First-principles data

MgCdTe2 (space group R3m), Bi substituting for Mg (site 1 of 2), 1 in 8 by r²SCAN => net spin moment of the cell 1 μB, largest spin moment on one atom 0.419 μB
ordered SnS₁.₂Se₀.₈ (space group Cm, no. 8), phosphorus on the selenium site (PSe) (site 3 of 4), 1/8 substitution by r²SCAN+D3(BJ) (remark: doubtful) => net spin moment of the cell 0.333 μB, largest spin moment on one atom 0.110 μB